First-principles data

Q: What does r2SCAN+rVV10, averaged at 300 K give for KMnP (#129)?
A: The mean hole effective mass mh* is 0.77 m0.

Task: estimate the DFT (r2SCAN) result for S₃Te₃Tl₂W₆ (#189).
Answer: density 9.60 g/cc, energy above the convex hull of competing phases 92 meV atom⁻¹ and cohesive energy 5.14 eV atom⁻¹

Task: estimate the DFT (PBE) result for Ca₂N₂Zn (#139) (biaxially strained by +0.8% in the (001) plane).
Answer: average electron effective mass 1.29 m0

Task: estimate the DFT (r2SCAN) result for PdTh₂ (#140).
Answer: flat-surface absorptance averaged over the solar spectrum 28 %, plasmonic figure of merit −ε′/ε″ at 633 nm 0.58, reflectance at 633 nm 72 % and daylight transmittance at a film thickness of 10 nm 16 %

Q: What does DFT (r2SCAN) give for Gd3Al11 (Immm)?
A: The density is 4.69 g/cc, the energy above the convex hull of competing phases is 24 meV atom⁻¹, the cohesive energy is 4.05 eV atom⁻¹ and the density of states at the Fermi energy is 0.31 per eV per atom.

In experiments on Rh2P (Fm-3m), the density is 9.13 g/cm³ (cubic).
Task: estimate the DFT (PBE) result for Rh2P (Fm-3m).
Answer: density 9.23 g/cc, energy above the convex hull of competing phases -190 meV atom⁻¹, cohesive energy 5.75 eV atom⁻¹ and density of states at the Fermi energy 0.33 per eV per atom

As measured, unstrained AlN (wurtzite, P63mc) has a band gap of 6.2 eV (298 K).
Task: estimate the DFT (PBE) result for wurtzite AlN (P63mc) (+2% uniaxial strain along [11-20]).
Answer: theoretical bandgap 3.91 eV

Q: What does DFT (PBEsol) give for NaSn₂ (#191)?
A: The logarithmically averaged phonon energy ħω_log is 8.3 meV, the London penetration depth λL in the clean limit is 43 nm, the clean-limit coherence length is 341 nm, the superconducting gap anisotropy on the Fermi surface is 35 % and the λep⟨(ħω)²⟩ is 71 meV².

Task: estimate the hybrid DFT (HSE06) result for NO₃ReSr (#76).
Answer: atomic volume 15.1 Å3/atom

Q: What does r2SCAN+rVV10 give for AuBiNa₂ (#194)?
A: The magnetic moment per atom is 0.00 Bohr magnetons per atom.

Q: What does PBE+U give for Ac2CoMnO6 (C2/m)?
A: The atomic volume is 12.7 Å3/atom.

Task: estimate the r2SCAN+U result for Cs3CoF6 (P-1).
Answer: density 4.67 g/cc

Task: estimate the DFT (r2SCAN) result for As₄CsGaSi₃ (#8).
Answer: atomic volume 28.4 Å3/atom

Q: What does DFT (PBEsol) give for CoGa₃ (#123)?
A: The lowest zone-centre optic mode frequency (negative when imaginary) is -63.81 cm-1.

Task: estimate the DFT (r2SCAN) result for Li₂NiO₃ (#12).
Answer: ΔEf -1.67 eV atom⁻¹

Q: What does isotropic Eliashberg theory in PBEsol give for PdAl (P213)?
A: The superconducting Tc within the isotropic approximation to Eliashberg theory is 0.0 K.

Task: estimate the r2SCAN+rVV10 result for C₂Cl₄Hf₃Ti (#156).
Answer: magnetic moment per atom 0.00 Bohr magnetons per atom

Task: estimate the DFT (r2SCAN) result for N₄OTi₅ (#139).
Answer: density 5.43 g/cc, cohesive energy 6.61 eV atom⁻¹ and density of states at the Fermi energy 0.427 per eV per atom

In experiments on Na2O3Ti (phase not stated), the density is 3.19 g/cm³.
Task: estimate the DFT (r2SCAN) result for Na₂O₃Ti (#36).
Answer: density 2.72 g/cc, energy above the convex hull of competing phases 34 meV atom⁻¹ and cohesive energy 5.19 eV atom⁻¹

Task: estimate the PBE force theorem result for F₆IrMn (#2) (transition: Néel).
Answer: θCW (magnetic force theorem) 262 K

Q: What does r2SCAN with independent particles and HSE06's gap, where absorption reaches 1 per μm give for SrCaTi2O6 (Cmcm)?
A: The photon energy at which the absorption coefficient reaches 1 μm⁻¹ is 3.84 eV.

Q: What does DFT (r2SCAN) give for CsCrCl3 (I4/mcm)?
A: The density is 3.74 g/cc, the cohesive energy is 3.42 eV atom⁻¹ and the density of states at the Fermi energy is 0.121 per eV per atom.

Q: What does r2SCAN+rVV10 give for F₄Mn (#64)?
A: The maximum altermagnetic splitting ΔE_max is 0.05 eV, the average AM spin splitting is 0.013 eV and the E(lowest non-altermagnetic order) − E(lowest altermagnetic order) is -0.1 meV per magnetic atom.

Task: estimate the DFT (PBE) result for HfZrN2 (P4/mmm).
Answer: lowest zone-centre optic mode frequency (negative when imaginary) 171.4 cm-1